First-principles data

r²SCAN run on CaAgZn2 (Cmcm) finished: imaginary part of the interband dielectric function at 0.5 eV = 93, imaginary part of the interband dielectric function at 0.75 eV = 51, imaginary part of the interband dielectric function at 1 eV = 36, imaginary part of the interband dielectric function at 1.25 eV = 26, imaginary part of the interband dielectric function at 1.5 eV = 18, imaginary part of the interband dielectric function at 2 eV = 15
r²SCAN run on Fe2WAl (Fm-3m) finished: imaginary part of the interband dielectric function at 0.5 eV = 33, imaginary part of the interband dielectric function at 0.75 eV = 30, imaginary part of the interband dielectric function at 1 eV = 30, imaginary part of the interband dielectric function at 1.25 eV = 27, imaginary part of the interband dielectric function at 1.5 eV = 27, imaginary part of the interband dielectric function at 2 eV = 23
r²SCAN run on La5RhSn2 (Pbam) finished: imaginary part of the interband dielectric function at 0.5 eV = 52, imaginary part of the interband dielectric function at 0.75 eV = 31, imaginary part of the interband dielectric function at 1 eV = 27, imaginary part of the interband dielectric function at 1.25 eV = 23, imaginary part of the interband dielectric function at 1.5 eV = 20, imaginary part of the interband dielectric function at 2 eV = 16
r2SCAN+rVV10 run on Cs3AgSn2Cl9 (P-3m1) finished: imaginary part of the interband dielectric function at 0.5 eV = 0.19, imaginary part of the interband dielectric function at 0.75 eV = 0.70, imaginary part of the interband dielectric function at 1 eV = 2.1, imaginary part of the interband dielectric function at 1.25 eV = 1.6, imaginary part of the interband dielectric function at 1.5 eV = 0.66, imaginary part of the interband dielectric function at 2 eV = 2.3
r²SCAN run on Hf4PtGa3 (Pmm2) finished: imaginary part of the interband dielectric function at 3 eV = 11, imaginary part of the interband dielectric function at 5 eV = 10
r²SCAN run on Mg2InSn2 (P4/mbm) finished: imaginary part of the interband dielectric function at 3 eV = 14, imaginary part of the interband dielectric function at 5 eV = 2.8
r²SCAN run on SrNi4P2 (Cmmm) finished: imaginary part of the interband dielectric function at 0.5 eV = 51, imaginary part of the interband dielectric function at 0.75 eV = 29, imaginary part of the interband dielectric function at 1 eV = 25, imaginary part of the interband dielectric function at 1.25 eV = 20, imaginary part of the interband dielectric function at 1.5 eV = 17, imaginary part of the interband dielectric function at 2 eV = 13
r²SCAN run on RhPd3As2 (Ibam) finished: imaginary part of the interband dielectric function at 3 eV = 14, imaginary part of the interband dielectric function at 5 eV = 6.3
r²SCAN run on Sc2FeCu (P4/mmm) finished: imaginary part of the interband dielectric function at 0.5 eV = 24, imaginary part of the interband dielectric function at 0.75 eV = 19, imaginary part of the interband dielectric function at 1 eV = 20, imaginary part of the interband dielectric function at 1.25 eV = 17, imaginary part of the interband dielectric function at 1.5 eV = 18, imaginary part of the interband dielectric function at 2 eV = 11
r2SCAN+rVV10 run on Ca2ZnBi2 (Ibam) finished: imaginary part of the interband dielectric function at 3 eV = 18, imaginary part of the interband dielectric function at 5 eV = 7.9
r²SCAN run on La3Mg2Au3In (Amm2) finished: imaginary part of the interband dielectric function at 0.5 eV = 53, imaginary part of the interband dielectric function at 0.75 eV = 42, imaginary part of the interband dielectric function at 1 eV = 35, imaginary part of the interband dielectric function at 1.25 eV = 31, imaginary part of the interband dielectric function at 1.5 eV = 27, imaginary part of the interband dielectric function at 2 eV = 20
r²SCAN run on LaAu (Cmcm) finished: imaginary part of the interband dielectric function at 3 eV = 4.9, imaginary part of the interband dielectric function at 5 eV = 6.0
r²SCAN run on La3Pt2Ge3 (Cmcm) finished: imaginary part of the interband dielectric function at 0.5 eV = 31, imaginary part of the interband dielectric function at 0.75 eV = 38, imaginary part of the interband dielectric function at 1 eV = 29, imaginary part of the interband dielectric function at 1.25 eV = 21, imaginary part of the interband dielectric function at 1.5 eV = 18, imaginary part of the interband dielectric function at 2 eV = 14
r²SCAN run on Ca2Zn3Ga (Cm) finished: imaginary part of the interband dielectric function at 3 eV = 8.2, imaginary part of the interband dielectric function at 5 eV = 4.9
r²SCAN run on Ba2SrPt7B2 (R-3m) finished: imaginary part of the interband dielectric function at 3 eV = 11, imaginary part of the interband dielectric function at 5 eV = 6.6
r²SCAN run on Y2Mn2C3 (C2/m) finished: imaginary part of the interband dielectric function at 0.5 eV = 28, imaginary part of the interband dielectric function at 0.75 eV = 38, imaginary part of the interband dielectric function at 1 eV = 21, imaginary part of the interband dielectric function at 1.25 eV = 17, imaginary part of the interband dielectric function at 1.5 eV = 18, imaginary part of the interband dielectric function at 2 eV = 17